DFT results

Crystal & Symmetry & Functional & Result \\
\hline
SnSi$_{2}$ & I4$_{1}$/amd & PET-OMat-S (machine-learned potential) & cell volume (12 atoms) 301.0 Å³ \\
LiInHf2S6 & I41/amd & r2SCAN+rVV10 & cell volume (80 atoms) 1752 Å³ \\
Sr$_{2}$Pd$_{4}$ZnGe$_{3}$ & P$\bar{4}$m2 & r²SCAN & cell volume 196.9 Å³; number of atoms in the cell 10; volume per atom 19.69 Å³ \\
rock-salt cadmium(II) telluride & - & PBEsol & cell volume (Z = 4) 216.8 Å³ \\
ordered Na$_{1.5}$Li$_{0.5}$CO$_{3}$ & Cm & PBEsol & cell volume (24 atoms) 275.2 Å³; volume per atom 11.47 Å³ \\
MgLaAg2Hg2 & P-3m1 & HSE06 & cell volume 141.0 Å³; number of atoms in the cell 6; volume per atom 23.50 Å³ \\
corundum-type diindium trioxide & - & PBE & cell volume (hexagonal axes, 30 atoms) 395.2 Å³; volume per atom 13.17 Å³ \\
Ti$_{4}$Cr & I4/m & SevenNet-l3i5 (machine-learned potential) & cell volume 159.2 Å³; number of formula units Z 2 \\